We ran r²SCAN+rVV10 on Ca2AlGeO6 in P2_1/c, monoclinic (remark: the magnetic order is undecided) and found that its total spin moment is 0.99 μB/formula unit.
When Pb2MnTeO6 in I4/mmm is calculated with PBE+U, the M_tot per f.u. is 0.00 μ_B.
We ran LDA on MnFePtNi in Cmmm (remark: another spin order may be lower) and found that its total spin moment is 6.13 μB per formula unit.
We ran r²SCAN+rVV10 on BaZnSi2Te6 in P1, triclinic and found that its magnetic moment is 0.00 μB/formula unit.
When KNiTiS3 in P2_1/m, monoclinic is calculated with r²SCAN, the net magnetic moment is 0.00 μB/formula unit.
We ran r²SCAN on LiCuMnS2 in I2_12_12_1, orthorhombic and found that its total magnetic moment per formula unit is 0.00 μB.
We ran PBE on M'-type YTaO4 and found that its total spin moment is 0.00 μB/formula unit.
We ran r²SCAN on Ti4GaC2 in Cmcm, orthorhombic and found that its M_tot is 0.00 μB per formula unit.
We ran r²SCAN on ZnAl in P4/nmm, tetragonal and found that its net magnetic moment is 0.00 μB/formula unit.
When CsCu(OH)2 in P21/c is calculated with r²SCAN+rVV10, the net moment per formula unit is 0.00 μB.
We ran r²SCAN on BaSrCa2Si2 in Pmn2_1, orthorhombic and found that its magnetic moment per formula unit is 0.00 μB.
When FeNi2Br6 in C2/m, monoclinic is calculated with rev-vdW-DF2 (remark: another spin order may be lower), the net moment per formula unit is 8.00 μB.
We ran r²SCAN+U on BaNi2TiO6 in I4/mcm, tetragonal (remark: the magnetic order is undecided) and found that its total magnetic moment is 2.02 μB per formula unit.
We ran rev-vdW-DF2 on NaHCl2 in P63/mmc and found that its M_tot is 0.00 μB per formula unit.
We ran PBEsol on Lu10O11(SeO3)4 in Aea2, orthorhombic and found that its magnetic moment per formula unit is 0.00 μB.
We ran r²SCAN+rVV10 on InTe2 in P-3m1, trigonal and found that its total magnetic moment is 0.00 μB/formula unit.